According to r2SCAN, Ti2AgAu in P4mm has a plasma frequency of 3.84 eV, a rms Fermi velocity of 4.35 ×10⁵ m/s, a resistivity times mean free path of 14.9 ×10⁻¹⁶ Ω m², a lowest plasma frequency of 2.87 eV, a highest plasma frequency of 4.24 eV and a resistivity times mean free path along best axis of 12.1 ×10⁻¹⁶ Ω m².
At the r2SCAN+rVV10 level, alpha-PtO2 in P63mc shows a cohesive energy with spin-orbit coupling of 4.39 eV/atom.
According to r2SCAN, Ti3MoN4 in Pm-3m has a shear modulus of 166 GPa and a Young's modulus of 422 GPa.
According to HSE06 with spin-orbit coupling, Cu2MgSiTe4 in Pmn21 has an excess of the least direct gap over the band gap by HSE06 with spin-orbit coupling of 0.19 eV and a narrowing of HSE06's band gap by spin-orbit coupling of 0.21 eV.